Calculated properties

With r²SCAN, we obtain for Na2Si2S5 in Cmcm (temp. 300 K) a frequency below which phonons contribute 50% of κL in 100 nm grains of 31 1/cm and a frequency below which phonons contribute 90% of κL in 100 nm grains of 150 1/cm.
Calculations on GdY3O6 in C2 with r²SCAN shifted to the HSE06 gap yield a direct absorption onset at α = 1 μm⁻¹ of 5.60 eV, a calculated onset–gap separation (E_onset − E_gap) of 0.13 eV, a direct absorption onset at α = 10 μm⁻¹ of 6.33 eV, an α_direct at λ = 589 nm of 0.00 per μm and a limiting efficiency of a 0.5-micrometre-thick solar cell based on the direct absorption spectrum of 0.0 %.
With SevenNet-l3i5+D3(BJ) (machine-learned potential), we obtain for ordered In0.6Al0.4As in R3m (at a pressure of 1 GPa) a lowest zone-center optical phonon frequency (negative if imaginary) of 31.80 1/cm.
With r²SCAN, we obtain for CuRuF7 in Imma a convex hull distance ΔE_hull of 0.0 meV atom⁻¹, a cohesive energy Ec of 3.73 eV/atom and a crystal density of 3.72 g cm⁻³.